{"compound": "TaNi2Zn", "space_group": "Fm-3m", "method": "DFT-r2SCAN", "E_form [eV per atom]": -0.26}
{"compound": "CoAu₅", "space_group": "P4/mmm", "method": "DFT-r2SCAN", "E_form [eV per atom]": 0.06}
{"compound": "La2SnTe", "space_group": "R-3m", "method": "DFT-r2SCAN", "E_form [eV per atom]": -1.43}
{"compound": "CrFeGe", "space_group": "P-3m1", "method": "DFT-r2SCAN", "E_form [eV per atom]": 0.02}
{"compound": "TiNb₃B₄", "space_group": "Cm", "method": "r²SCAN+SOC", "E_form [eV per atom]": -0.88}
{"compound": "Ca₆Cu₂₂Cd", "space_group": "Fm-3m", "method": "DFT-r2SCAN", "E_form [eV per atom]": -0.10}
{"compound": "Ga5AlP4Sb2", "space_group": "Pmm2", "method": "TM", "remark": "doubtful: it includes the strain energy of another functional's geometry", "E_form [eV per atom]": -0.25}
{"compound": "Hf3Se2", "space_group": "I4/mmm", "method": "optB86b-vdW", "E_form [eV per atom]": -0.96}
{"compound": "Na₂AgAuSe₂", "space_group": "P-6m2", "method": "WC", "E_form [eV per atom]": -0.55}
{"compound": "K₈Hg₂In₅VTe₁₆", "space_group": "I-4m2", "method": "r²SCAN+rVV10", "E_form [eV per atom]": -0.78}
{"compound": "cesium silver indium chloride double perovskite", "method": "DFT-PBE", "E_form [eV per atom]": -1.42}
{"compound": "Rb₃Na₂ZnF₉", "space_group": "P-3m1", "method": "DFT-r2SCAN", "E_form [eV per atom]": -2.53}
{"compound": "BaIr₂Si₂", "space_group": "I4/mmm", "method": "DFT-r2SCAN", "E_form [eV per atom]": -0.90}
{"compound": "Ni₂RhCu", "space_group": "P4/mmm", "method": "DFT-r2SCAN", "E_form [eV per atom]": 0.04}
{"compound": "Na3Ce3GeS8", "space_group": "R-3m", "method": "r²SCAN+rVV10", "E_form [eV per atom]": -1.66}
{"compound": "Ag₅Zn₂Ga₁₂", "space_group": "C2/m", "method": "DFT-r2SCAN", "E_form [eV per atom]": 0.12}
{"compound": "CuNb2O6", "space_group": "I222", "method": "r²SCAN+U", "E_form [eV per atom]": -2.49}
{"compound": "Y₅BSe₄", "space_group": "I4/m", "method": "DFT-r2SCAN", "E_form [eV per atom]": -1.78}
{"compound": "CaSn₅Br₁₂", "space_group": "C2/m", "method": "r²SCAN+rVV10", "E_form [eV per atom]": -1.03}
{"compound": "La₃Cu₈Zn", "space_group": "P3m1", "method": "DFT-r2SCAN", "E_form [eV per atom]": -0.10}
{"compound": "TiRuO₄", "space_group": "Cmmm", "method": "DFT-r2SCAN", "E_form [eV per atom]": -2.20}
{"compound": "ZrHg₂In", "space_group": "P4/mmm", "method": "DFT-r2SCAN", "E_form [eV per atom]": -0.25}
{"compound": "Ni₆ZnGa₅", "space_group": "P6/mmm", "method": "DFT-r2SCAN", "E_form [eV per atom]": -0.34}
{"compound": "CuIn4AlSe8", "space_group": "P-42m", "method": "DFT-PBEsol", "E_form [eV per atom]": -0.52}
{"compound": "Ti₄MnAl₃", "space_group": "P4/mmm", "method": "DFT-r2SCAN", "E_form [eV per atom]": -0.36}
{"compound": "VCrFe2", "space_group": "Cmm2", "method": "DFT-r2SCAN", "E_form [eV per atom]": 0.06}
{"compound": "Sc₃Ir₄Zn", "space_group": "R-3m", "method": "DFT-r2SCAN", "E_form [eV per atom]": -0.90}
{"compound": "Hf₂Mn", "space_group": "Fd-3m", "method": "DFT-r2SCAN", "E_form [eV per atom]": -0.06}
{"compound": "TiAlO₃", "space_group": "Pnma", "method": "MACE-MPA-0 (machine-learned potential)", "E_form [eV per atom]": -2.97}
{"compound": "PaSc₂Co₂", "space_group": "Immm", "method": "DFT-r2SCAN", "E_form [eV per atom]": -0.27}
{"compound": "SrTmAgSe₃", "space_group": "P2₁/m", "method": "r²SCAN+rVV10", "E_form [eV per atom]": -1.76}
{"compound": "lithium perrhenate (LiReO₄)", "space_group": "F-43m", "method": "DFT-r2SCAN", "E_form [eV per atom]": -1.97, "measured": "LiReO4 (phase not stated): formation enthalpy = -1060.4 kJ/mol (298.15 K)"}